vdW-DF3-opt1 run on Cd2Hg2SeTe3 [P3m1] finished: cell volume (8 atoms) = 264.3 Å³
rVV10 run on CS2 [Pa-3] finished: cell volume = 307.1 Å³, number of formula units Z = 4